Computed values

According to HSE06, chalcopyrite BCuS2 has a cell volume V (Z = 4) of 226.6 Å³ and a volume per atom of 14.16 Å³.
At the SevenNet-0+D3(BJ) (machine-learned potential) level, Ba2BiNbO6 [Amm2, No. 38] shows a cell volume V (20 atoms) of 337.8 Å³ and a volume per atom of 16.89 Å³.
At the r2SCAN level, Si5C4Ge [Imm2] shows a cell volume V of 238.3 Å³ and a number of formula units Z of 2.
At the vdW-DF2 level, HSSeV [Pm, No. 6] shows a cell volume V (8 atoms) of 128.0 Å³.
According to PBE, CuMgP [Pnma, No. 62] has a cell volume V (Z = 4) of 179.7 Å³.
At the SevenNet-0 (machine-learned potential) level, trisilver arsenate [P-43n, No. 218] shows a cell volume V of 243.8 Å³ and a number of formula units Z of 2.
At the r2SCAN level, Pb2Sc9N6S2 [P-3m1] shows a cell volume V of 283.5 Å³ and a number of formula units Z of 1.
According to PBEsol, MnS4Sc3 [Pm-3m, No. 221] has a cell volume V of 134.9 Å³ and a number of formula units Z of 1.
According to r2SCAN+rVV10, O3SScTa [C2/m, No. 12] has a cell volume V of 323.8 Å³, a number of atoms in the cell of 24 and a volume per atom of 13.49 Å³.
At the r2SCAN level, CdIn2Se2S2 [F-43m] shows a cell volume V (56 atoms) of 1400 Å³ and a volume per atom of 25.00 Å³.
According to PBEsol, Cl4FeLi [I-4, No. 82] has a cell volume V of 315.7 Å³ and a number of atoms in the cell of 12.
According to r2SCAN+rVV10, RuY [Pm-3m, No. 221] has a cell volume V of 38.54 Å³ and a number of formula units Z of 1.